formula; symmetry; theory; result
AgBi2S4; Fd-3m, cubic; r2SCAN+rVV10; "Drude plasma frequency 1.55 eV; RMS Fermi velocity 2.18 ×10⁵ m/s; ρ_0λ product 50.2 ×10⁻¹⁶ Ω m²"
HfCoNiGa; F-43m; r2SCAN meta-GGA; "ε′(633 nm) 11; imaginary dielectric function ε_2(633 nm) 33"
BaMg2CrN4; Pmn21; r2SCAN meta-GGA; "V_zz(Ba) -9.57 ×10²¹ V/m²; EFG asymmetry (Ba) 0.99; Ba quadrupolar coupling magnitude 54.6 MHz; highest nuclear quadrupole resonance frequency of barium 31.5 MHz; V_zz(Mg) 1.52 ×10²¹ V/m²; EFG asymmetry (Mg) 0.71"
tetragonal ZnSnP2(101)/tetragonal AgInS2(101) interface, lattice match 2; -; r2SCAN+rVV10; shortest cross-interface distance d_min 2.12 angstrom